Crystal; Space group; Theory; Intensity reflection coefficient at 450 nm [%]; Intensity reflection coefficient at 550 nm [%]; Intensity reflection coefficient at 633 nm [%]; Intensity reflection coefficient at 650 nm [%]
Sc5Au2Ga2; Cmce, #64; DFT (r2SCAN); 44; 49; 56; 57
SrPb; Cmcm, #63; DFT (r2SCAN); 53; 49; 48; 47
V6PdAs; Pm-3; DFT (r2SCAN); 61; 64; 68; 69
Y2W2C3; C2/m; DFT (r2SCAN); 38; 42; 45; 46
EuZn13; Fm-3c, #226; DFT (r2SCAN); 70; 68; 67; 67
La3Rh7Au2; R-3m; DFT (r2SCAN); 54; 58; 62; 63
ScHf3S6; C2/m, #12; DFT (r2SCAN); 21; 13; 26; 33
Mg3Rh4Al; P4/mmm, #123; DFT (r2SCAN); 51; 54; 58; 59
Y2RhPt; P4/mmm, #123; DFT (r2SCAN); 35; 49; 58; 59
Ni4As; I4/m; DFT (r2SCAN); 48; 55; 59; 60
Au3Sb2Te2; P-1, #2; r²SCAN+rVV10; 50; 52; 52; 52
Sc2Pd8Si; Immm, #71; DFT (r2SCAN); 53; 51; 52; 52
Pt7Ge; Fm-3m, #225; DFT (r2SCAN); 62; 63; 64; 65
NiPd2Pt2; I4/mmm, #139; DFT (r2SCAN); 66; 71; 74; 74
Ca4LaIn5; P4/mmm; DFT (r2SCAN); 59; 61; 64; 64
SrPdAuSi2; I-4m2, #119; DFT (r2SCAN); 35; 50; 55; 55
ZrW14Mo; Cmmm, #65; DFT (r2SCAN); 54; 56; 58; 59
Ca3RhPd2; Cmmm, #65; DFT (r2SCAN); 52; 63; 68; 69
CaInSn4; Cmmm; DFT (r2SCAN); 75; 77; 77; 78
Rh2GeSi; P21/m; DFT (r2SCAN); 50; 48; 45; 45
Rh4BeSi2; P4/mmm; DFT (r2SCAN); 44; 48; 53; 53
Rh4Zn2SnSi; P4/mmm; DFT (r2SCAN); 49; 48; 50; 50
Ca3GeN; Pm-3m; DFT (r2SCAN); 25; 16; 11; 12
La2TiRh3As4; P-4m2, #115; DFT (r2SCAN); 41; 45; 50; 51